{"formula": "(001) ordered Mg₀.₂₅Zn₀.₇₅S surface", "sg": "No. 121", "case": "terminated by half a plane of Zn, with 2 S beneath, from the bulk band edges", "xc": "r²SCAN", "surface ionization energy [eV]": 6.11}
{"formula": "CaCrIrO₆", "sg": "No. 163", "xc": "r²SCAN", "sizes of spin moments (with spin-orbit coupling, Cr) [μB]": 1.57, "sizes of spin moments (with spin-orbit coupling, Ir) [μB]": 0.81}